[r2SCAN meta-GGA] L12 In3Sc: phonon entropy Sph(50 K) = 25.6 J/(mol K), phonon entropy Sph(100 K) = 70.8 J/(mol K), phonon entropy Sph(200 K) = 131.6 J/(mol K), phonon entropy Sph(298 K) = 170.0 J/(mol K), phonon entropy Sph(600 K) = 238.8 J/(mol K), phonon entropy Sph(1000 K) = 289.6 J/(mol K)
[PBEsol+DMFT] monoclinic PtPd4Te in C2/m: Sommerfeld coefficient γ = 10.728 mJ/(mol K²)
[r2SCAN meta-GGA] trigonal TcCrSrO6 in P312: E_above_hull = 93 meV atom⁻¹, cohesive energy per atom = 5.35 eV/atom, DOS at the Fermi level = 0.09 per eV per atom, bare Sommerfeld coefficient = 1.80 mJ/(mol K²), volumetric mass density = 4.64 g/cm³
[PBEsol+DMFT] tetragonal NiFe2B2 in P4/mbm: Sommerfeld coefficient γ = 34.930 mJ/(mol K²)
[r2SCAN meta-GGA] doubly substituted CuGa2 (Cu → Au at 1 of 7 Cu sites, Ga → Al at 7 of 14 Ga sites) (remark: it fails the test of stability): reaction volume change ΔV/V0 (elements → compound) = -1.50 %, ΔfH = -0.116 eV/atom, decomposition energy (compound minus competing phases) = 0.078 eV/atom
[r2SCAN meta-GGA] V5W4 in P-3m1: E_above_hull = 4 meV atom⁻¹, cohesive energy per atom = 6.21 eV/atom, DOS at the Fermi level = 1.01 per eV per atom, bare Sommerfeld coefficient = 21.42 mJ/(mol K²), volumetric mass density = 12.74 g/cm³, ΔHf (incl. SOC) = -0.062 eV/atom
[r2SCAN meta-GGA] monoclinic Ga3IrSc6 in P21/m: E_above_hull = 76 meV atom⁻¹, cohesive energy per atom = 4.63 eV/atom, DOS at the Fermi level = 0.50 per eV per atom, bare Sommerfeld coefficient = 11.8 mJ/(mol K²), volumetric mass density = 5.79 g/cm³, ΔHf (incl. SOC) = -0.644 eV/atom
[PBEsol, harmonic] OsB in P-6m2: ratio of upper to lower edge frequency of the lowest phonon band gap (PBEsol, 1 if no gap) = 1.99, phonon zero-point energy (ZPE) with the PBEsol functional = 72.5 meV atom⁻¹, PBEsol vibrational entropy S_vib at 298 K = 36.2 J/(mol K)
[r2SCAN meta-GGA] trigonal Cu2RhY3 in P-3m1: E_above_hull = 23 meV atom⁻¹, cohesive energy per atom = 4.71 eV/atom, DOS at the Fermi level = 0.68 per eV per atom, bare Sommerfeld coefficient = 9.60 mJ/(mol K²), volumetric mass density = 6.71 g/cm³
[PBEsol+DMFT] CoRh, (110) thin film, ≈9-Å-thick layer, film plane {100} in the underlying cubic frame: Sommerfeld coefficient γ = 25.34 mJ/(mol K²)
[a learned potential, harmonic, on a structure that the potential relaxed and DFT didn't] monoclinic TiC2O6 in P21/c: upper edge divided by lower edge of the lowest-frequency gap in the phonon spectrum computed with a machine-learning force field (1 without a gap) = 1.22, zero-point energy from a machine-learned potential = 113.3 meV atom⁻¹, harmonic lattice entropy at 298 K from ML force field phonons = 135.0 J/(mol K)
[PBEsol+DMFT] Ca2NiPtGa in Cm: Sommerfeld coefficient γ = 5.410 mJ/(mol K²)